{"compound": "K4IBrCl2F4", "space_group": "No. 38", "system": "-1.5% biaxial strain in the (001) plane", "method": "r2SCAN meta-GGA", "lowest optical phonon at the zone centre (negative if imaginary) [cm⁻¹]": 49.18, "mean electronic relative permittivity": 2.535, "long-wavelength refractive index (mean over directions)": 1.592}
{"compound": "Nb10FeRe", "space_group": "I4/mmm", "method": "r2SCAN meta-GGA", "lowest optical phonon at the zone centre (negative if imaginary) [cm⁻¹]": 72.12}
{"compound": "Ta2Si", "space_group": "No. 140", "system": "+2.4% biaxial strain in the (110) plane", "method": "PET-OMAD-S (machine-learned potential)", "lowest optical phonon at the zone centre (negative if imaginary) [cm⁻¹]": 81.15}
{"compound": "Al3PAsSb", "space_group": "No. 20", "system": "at 4.5 GPa", "method": "DFT (PBEsol)", "lowest optical phonon at the zone centre (negative if imaginary) [cm⁻¹]": 62.13, "mean lattice thermal conductivity at 300 K [W/(m K)]": 21.49, "mean lattice thermal conductivity at 300 K with a single isotope of each element [W/(m K)]": 21.69}